Calculated properties

With the study of adsorption in HSE06+D4 (starting from r²SCAN's structures), we obtain for KVOF$_4$ (0 1 0) (P2$_1$/c) a HSE06-D4 adsorption energy of CO of -0.19 eV.